{"compound": "orthorhombic Ca2Ga2O5", "space_group": "Ima2", "system": "O 1s XPS peak, reference: IrO2, in space group 136", "method": "r2SCAN", "BE relative to the VBM [eV]": 528.64, "XPS chemical shift [eV]": -1.36, "core-level shift excluding final-state screening [eV]": -3.19, "screening contribution to ΔE_B [eV]": 1.83}
{"compound": "triclinic CuNbO3F", "space_group": "P-1", "system": "Cu 2p3/2 XPS peak", "method": "HSE06", "BE relative to the VBM [eV]": 928.99}
{"compound": "3R-molybdenum diselenide", "space_group": "R3m", "system": "Se 3d XPS peak, reference: 2H-NbSe2, in space group 194", "method": "r2SCAN", "BE relative to the VBM [eV]": 53.97, "XPS chemical shift [eV]": 0.87, "core-level shift excluding final-state screening [eV]": 0.59, "screening contribution to ΔE_B [eV]": 0.27}
{"compound": "altaite (lead telluride)", "system": "Pb 4f7/2 XPS peak", "method": "HSE06", "BE relative to the VBM [eV]": 135.78}
{"compound": "Sr2PtIrO6", "space_group": "C2/m", "system": "Sr 3d core level, reference: strontium, in space group 225", "method": "r2SCAN", "BE relative to the VBM [eV]": 131.81, "XPS chemical shift [eV]": -2.39, "core-level shift excluding final-state screening [eV]": -3.44, "screening contribution to ΔE_B [eV]": 1.04}
{"compound": "CdAs2", "space_group": "I4122", "system": "As 3d5/2 core level", "method": "HSE06", "BE relative to the VBM [eV]": 40.10}
{"compound": "orthorhombic Ba4P2O", "space_group": "Cmce", "system": "O 1s XPS peak, reference: IrO2, in space group 136", "method": "r2SCAN", "BE relative to the VBM [eV]": 528.42, "XPS chemical shift [eV]": -1.58, "core-level shift excluding final-state screening [eV]": -2.52, "screening contribution to ΔE_B [eV]": 0.94}
{"compound": "Bi4Ge3O12", "space_group": "I-43d", "system": "O 1s core level, reference: IrO2, in space group 136", "method": "r2SCAN", "BE relative to the VBM [eV]": 528.48, "XPS chemical shift [eV]": -1.52, "core-level shift excluding final-state screening [eV]": -3.03, "screening contribution to ΔE_B [eV]": 1.52}
{"compound": "tetragonal ordered Hg0.5Cd0.5Te", "space_group": "P-4m2", "system": "Hg 4f XPS peak, reference: mercury, in space group 166", "method": "r2SCAN", "BE relative to the VBM [eV]": 99.77, "XPS chemical shift [eV]": -0.13, "core-level shift excluding final-state screening [eV]": -0.57, "screening contribution to ΔE_B [eV]": 0.44}
{"compound": "orthorhombic BaY2O4 (barium yttrium oxide)", "space_group": "Pnma", "system": "O 1s XPS peak", "method": "HSE06", "BE relative to the VBM [eV]": 525.91}